DFT results

At the r2SCAN+rVV10 level, Ba$_{4}$Te$_{3}$F$_{2}$ in C2/m, no. 12 shows an elastic stiffness constant C$_{46}$ of 2.8 GPa.